Compound & Symmetry & System & Method & Result \\
\hline
CdInGaO₄ & Cm & cadmium-site copper, 1 in every 4 substituted & PBEsol+U & net spin moment of the cell 1 μB; largest spin moment on one atom 0.678 μB \\
RbSH·H2O & Cmc21 & - & r²SCAN+rVV10 shifted to the HSE06 gap & refractive index at 589 nm (along a) 1.70; refractive index at 589 nm (along b) 1.66; refractive index at 589 nm (along c) 1.70 \\
CaNi(CO₃)₂ & R-3 & (0001) face, terminated by half a plane of Ni, with CO₃ beneath & r²SCAN+U & filled surface states above valence top 0.36 eV; empty surface states below conduction bottom 1.17 eV; tensile surface stress averaged over directions 0.1 N/m \\
magnesium ditelluride (110)/aluminum arsenide (110) & - & - & r²SCAN+rVV10 with HSE06 band edges & valence offset (film less substrate) 0.164 eV; conduction offset (film less substrate) -0.0740 eV \\